Simulation summary

DFT-PBEsol run on NaBaP (space group P4/nmm, tetragonal) finished: calculated lowest direct bandgap = 0.410 eV
r2SCAN+rVV10 with HSE06 band edges run on Se2S (space group C2, monoclinic), Vac_Se defect (remark: From another starting structure this defect rearranged the whole cell, so a lower form exists, its energies are upper limits, and its levels may be wrong) finished: photoluminescence linewidth at 300 K for recombination of a conduction-band electron with the defect in charge state 0 = 0.26 eV
DFT (r2SCAN) run on Ca2CuAl2 (space group Immm, orthorhombic) finished: cell volume per atom = 23.0 A^3/atom
PBEsol+U run on scheelite-type europium(II) molybdate (remark: without LO-TO splitting) finished: highest-frequency Γ mode without LO–TO splitting = 880 1/cm
hybrid DFT (HSE06) run on disodium hexafluorozirconate (space group P2_1/c, monoclinic) finished: calculated E_g = 8.79 eV
rVV10 run on HfSnPtSe6 (space group R3), at 3 GPa (remark: without LO-TO splitting) finished: highest-frequency Γ mode without LO–TO splitting = 212 1/cm
DFT (r2SCAN) run on CoNi2Be3 (space group P-3m1, trigonal) finished: density = 6.57 g cm⁻³, signed distance to the hull of all other phases (positive above) = 0 meV/atom, cohesion energy = 4.64 eV per atom, DOS at E_F = 0.25 per eV per atom
r2SCAN+rVV10 run on amorphous Sb18Ge5S58Te19 (remark: a learned potential made the glass) finished: harmonic c_V at 500 K = 0.354 kJ/(kg K), harmonic c_V at 600 K = 0.357 kJ/(kg K)
DFT (r2SCAN) run on Y2PdPt3Al2 (space group P3m1) finished: modulus of rigidity (G) = 47.1 GPa, tensile modulus = 126 GPa, Poisson's ratio σ = 0.34, density = 10.3 g cm⁻³, bulk modulus = 129 GPa, universal elastic anisotropy (A_U) = 0.09
DFT (r2SCAN) run on CoInTiS3 (space group P2_1/m, monoclinic), (10-2) facet, S (out of TiS) termination above Ti (out of TiS) and InS finished: atom-projected moment m of the Co atoms closest to the surface = 1.69 μ_B
DFT (r2SCAN) run on Pd5In2Al (space group Pbam, orthorhombic) finished: n(Pd 4d) per atom summed over filled states = 9.4, centre of gravity of the occupied Pd 4d states with respect to the Fermi energy = -3.22 eV, n(In 5s) per atom summed over filled states = 1.1, centre of gravity of the occupied In 5s states with respect to the Fermi energy = -6.46 eV, n(In 5p) per atom summed over filled states = 2.0, centre of gravity of the occupied In 5p states with respect to the Fermi energy = -3.89 eV
DFT (r2SCAN) run on Ta4FeCo (space group I422) finished: logarithmic volume derivative of the magnetic moment = 3.46, bulk modulus = 211 GPa
DFT (r2SCAN) run on Y2Mg2B2N5Cl (space group R-3m, rhombohedral) finished: E_f = -1.53 eV per atom
r2SCAN+rVV10 run on Fm-3m TiN(100) on R-3m RbTmO2(0001) finished: shortest interfacial contact distance = 3.57 Å, interface dipole Δ = 1.38 eV
r2SCAN+rVV10 run on SrZrAs2 (space group P6_3/mmc, hexagonal) (remark: metallic, and in good metals electrons carry most of the heat) finished: K/G = 1.66, speed of sound (longitudinal) = 4.92 km s⁻¹, shear wave velocity = 2.84 km s⁻¹, mean sound velocity v_m = 3.15 km s⁻¹, characteristic Debye temperature Θ = 323 K, lower limit of lattice thermal conductivity = 0.70 W/mK
r2SCAN+rVV10 run on Na3NbSe4 (space group P-43m, cubic) finished: electric field gradient asymmetry η at the selenium nucleus = 0.00
DFT (r2SCAN) run on Ca5Pd2Sb (space group I4/mcm, tetragonal) finished: density of states at the Fermi level with spin-orbit coupling = 0.46 per eV per atom
DFT (r2SCAN) run on Sc3Rh5 (space group Cmmm) finished: distance between the nearest scandium and rhodium atoms = 2.62 Å, minimum Rh–Rh interatomic distance = 2.74 Å
DFT (r2SCAN) run on TiAgB (space group R-3m, rhombohedral) finished: interband contribution to ε_2 at 3 eV = 12, interband contribution to ε_2 at 5 eV = 7.6
DFT (r2SCAN) run on CaNiPuS3 (space group Cmcm, orthorhombic) finished: absolute value of the nuclear quadrupole coupling constant of nickel = 8.13 MHz, highest-frequency Ni NQR line = 4.57 MHz
PBE0 run on α-quartz silicon dioxide (space group P3_221, trigonal), (Hf_Si–C_O) defect complex (remark: C_O–Hf_Si(-1) has rearranged away from the named sites; C_O–Hf_Si(-2) has rearranged away from the named sites) finished: (−/2−) defect level above the top of the valence band = 5.34 eV
DFT (r2SCAN) run on Na4HF3 (space group Pm-3m, cubic) finished: energy above hull (E_hull) = 5 meV/atom, cohesion energy = 3.44 eV per atom, density = 2.51 g cm⁻³
hybrid DFT (HSE06) run on HoCuPb (space group P6_3mc, hexagonal), valence-band holes finished: (S²σ/τ)_max at T = 300 K = 0.022 ×10¹⁰ W/(m K² s), (S²σ/τ)_max at T = 600 K = 0.11 ×10¹⁰ W/(m K² s), (S²σ/τ)_max at T = 900 K = 0.23 ×10¹⁰ W/(m K² s)
hybrid DFT (HSE06) run on ZrRuRhGa (space group F-43m, cubic) finished: density of states within about 0.2 eV of the Fermi energy = 0.039 states/eV per atom, arithmetic mean of the Voigt and Reuss shear moduli = 113.0 GPa, Young's modulus (Voigt–Reuss–Hill average) = 287.8 GPa, elastic stiffness coefficient c11 = 361.7 GPa, elastic stiffness coefficient c12 = 137.4 GPa, elastic stiffness coefficient c44 = 113.5 GPa